HfZrW4 (F-43m, no. 216)
functional: MACE-MPA-0 (machine-learned potential)
unit cell volume: 447.9 Å³
number of formula units Z: 4

Ba3Ti2O7 (I4/mmm)
functional: r2SCAN+U+rVV10
unit cell volume: 339.1 Å³
number of formula units Z: 2
volume per atom: 14.13 Å³

CoNiSi4 (C2/m, no. 12)
functional: SevenNet-l3i5 (machine-learned potential)
unit cell volume: 311.3 Å³
number of atoms in the cell: 24

La2Al2SiGeO10 (C2, no. 5)
functional: OFR2
unit cell volume (32 atoms): 371.9 Å³

NbP (Pnma)
functional: DFT-LDA
conventional cell volume: 125.5 Å³
number of formula units Z: 4

CaGeO3 (C2/c)
functional: r2SCAN meta-GGA
unit cell volume: 848.4 Å³
number of formula units Z: 12
volume per atom: 14.14 Å³

Mg2NCl (P63/mmc)
functional: PET-OMat-S (machine-learned potential)
unit cell volume: 114.5 Å³
number of formula units Z: 2

Gd2AgPtAl8Ge4 (C2/m, no. 12)
functional: SevenNet-l3i5 (machine-learned potential)
cell volume: 644.4 Å³
number of atoms in the cell: 32
volume per atom: 20.14 Å³

V4C2AsCl (P-6m2, no. 187)
functional: DFT (PBEsol)
unit cell volume: 93.34 Å³
number of formula units Z: 1
volume per atom: 11.67 Å³

PtPdAg4 (Pmmm, no. 47)
functional: DFT (PBEsol)
cell volume V (Z = 1): 95.43 Å³

MgCo2O4 (Pmmn, no. 59)
functional: r2SCAN meta-GGA
conventional cell volume (Z = 4): 265.3 Å³

PbTe2 (I4/mcm)
functional: DFT-LDA
volume of the unit cell (Z = 4): 377.0 Å³

Y3Sc4N7 (Cm)
functional: r2SCAN meta-GGA
volume of the conventional unit cell (Z = 2): 360.3 Å³

SrMg2Se3 (Cmc21, no. 36)
functional: r2SCAN meta-GGA
volume of the conventional unit cell: 717.8 Å³
number of atoms in the cell: 24

In2PAs (P3m1, no. 156)
functional: GFN1-xTB (tight binding)
cell volume: 218.2 Å³
number of formula units Z: 2

CePdSn (Pnma, no. 62)
functional: r2SCAN meta-GGA
conventional cell volume (12 atoms): 285.1 Å³

LaBiFe2O6 (R32, no. 155)
functional: DFT (PBEsol)
remark: doubtful
cell volume (hexagonal axes, 30 atoms): 335.9 Å³

TiTe (Pnma)
functional: PET-OMat-S (machine-learned potential)
cell volume (Z = 4): 172.5 Å³
volume per atom: 21.56 Å³

Eu2TeBr2 (R-3m, no. 166)
functional: r2SCAN+rVV10
volume of the unit cell (hexagonal axes, Z = 3): 526.8 Å³

Hf2SnS4Se2 (Cm, no. 8)
functional: r2SCAN+rVV10
unit cell volume (18 atoms): 431.3 Å³
volume per atom: 23.96 Å³

WNbSi4 (P4/nmm, no. 129)
functional: HSE03
unit cell volume (Z = 2): 167.2 Å³

body-centered cubic Rb
functional: PET-MAD-S 1.6 (machine-learned potential)
cell volume: 187.4 Å³
number of atoms in the cell: 2
volume per atom: 93.69 Å³

HfZrTiRh (Imm2, no. 44)
functional: r2SCAN meta-GGA
cell volume V (8 atoms): 147.1 Å³

HfTi2P (Cmcm)
functional: r2SCAN meta-GGA
cell volume: 264.8 Å³
number of atoms in the cell: 16
volume per atom: 16.55 Å³

Li2CoTiO4 (C2/m, no. 12)
functional: rigid-ion Morse (force field)
unit cell volume (Z = 2): 149.0 Å³

K3BF6 (Fm-3m)
functional: r2SCAN meta-GGA
unit-cell volume: 548.8 Å³
number of formula units Z: 4

La8Mg2N9 (R-3m)
functional: r2SCAN meta-GGA
unit cell volume (hexagonal axes, 57 atoms): 1000 Å³

Na3LiTi2O6 (P1, no. 1)
functional: HSE06 hybrid DFT
unit cell volume: 151.7 Å³
number of formula units Z: 1

LaScFe2O6 (R32)
functional: PET-OMat-S (machine-learned potential)
volume of the unit cell (hexagonal axes): 354.2 Å³
number of atoms in the cell: 30

TiPtAg (P4/nmm, no. 129)
functional: N12
volume of the unit cell: 96.23 Å³
number of atoms in the cell: 6
volume per atom: 16.04 Å³

VO(AsO4) (P4/n)
functional: r2SCAN+rVV10
unit cell volume: 163.9 Å³
number of atoms in the cell: 14
volume per atom: 11.71 Å³

TaW4 (I4/m)
functional: OFR2
volume of the unit cell: 160.2 Å³
number of atoms in the cell: 10